Computed values

DFT (r2SCAN) gives AgSrTeF (P4/nmm) a unit cell volume of 181.9 Å³ and a number of atoms in the cell of 8.
r2SCAN+rVV10 predicts that ZnRbBrCl2 (Pnma) has a cell volume V (Z = 4) of 581.6 Å³.
r2SCAN+D3(BJ) predicts that SnCl3 (C2/m) has a unit cell volume of 549.0 Å³ and a number of formula units Z of 4.
DFT (r2SCAN) gives ZnAuRhMg (Pmmm) a volume of the unit cell (4 atoms) of 59.84 Å³.
DFT (r2SCAN) predicts that AuMg2 (C2/m) has a volume of the unit cell of 110.9 Å³ and a number of atoms in the cell of 6.
DFT (r2SCAN) predicts that CaMgGeO4 (Pnma) has a volume of the conventional unit cell (28 atoms) of 358.1 Å³.
PET-OMat-S (machine-learned potential) gives Fe3Mn (C2/m) a cell volume of 88.00 Å³ and a number of formula units Z of 2.
r2SCAN+rVV10 gives CsAlTi2O6 (Immm) a volume of the conventional unit cell of 558.0 Å³, a number of atoms in the cell of 40 and a volume per atom of 13.95 Å³.
DFT (r2SCAN) predicts that zinc-blende AlAs (F-43m) has a cell volume V of 183.6 Å³, a number of atoms in the cell of 8 and a volume per atom of 22.95 Å³.
EAM (force field) gives Ti2Al3 (P4/m) a unit cell volume (10 atoms) of 166.4 Å³ and a volume per atom of 16.64 Å³.
DFT (r2SCAN) gives Ti2Sb (I4/mmm) a unit cell volume (12 atoms) of 227.4 Å³.
r2SCAN+D3(BJ) predicts that ReW2SSe5 (Cm) has a conventional cell volume of 359.1 Å³, a number of formula units Z of 2 and a volume per atom of 19.95 Å³.
SevenNet-0 (machine-learned potential) gives trigonal tellurium (P3221) (remark: doubtful: it relaxed to a cell whose proportions differ from the given one's by over 8%) a unit-cell volume of 98.21 Å³ and a number of atoms in the cell of 3.
DFT-PBEsol gives Mn2Hf (P63/mmc) a unit-cell volume of 161.4 Å³ and a number of atoms in the cell of 12.
PET-OMat-S (machine-learned potential) gives Ga2InAs2Sb (Cm) a conventional cell volume (12 atoms) of 332.1 Å³.
r2SCAN+rVV10 gives YAsTe (Pnma) a unit cell volume (Z = 4) of 302.9 Å³ and a volume per atom of 25.24 Å³.
DFT (r2SCAN) predicts that α-cristobalite SiO2 (P41212) has a unit cell volume of 172.7 Å³ and a number of atoms in the cell of 12.
DFT (r2SCAN) predicts that ThNi2H2 (P6/mmm) has a volume of the unit cell (5 atoms) of 56.51 Å³.
DFT (r2SCAN) gives AgMg2Sb (Fm-3m) a cell volume of 339.9 Å³, a number of formula units Z of 4 and a volume per atom of 21.24 Å³.
DFT-PBE predicts that thortveitite-type cupric pyrophosphate has a cell volume V (Z = 2) of 257.8 Å³.
DFT (r2SCAN) predicts that CuLaMg (P4/nmm) has a volume of the conventional unit cell (6 atoms) of 142.8 Å³ and a volume per atom of 23.81 Å³.
MACE-MPA-0 (machine-learned potential) gives cubic Laves phase W2Zr a unit-cell volume of 451.6 Å³ and a number of formula units Z of 8.
SevenNet-l3i5 (machine-learned potential) gives Pd6Mg4SbAs (C2/m) a cell volume of 396.8 Å³ and a number of formula units Z of 2.
DFT-PBEsol predicts that PtGe4 (P4/nbm) has a unit cell volume of 175.8 Å³, a number of formula units Z of 2 and a volume per atom of 17.58 Å³.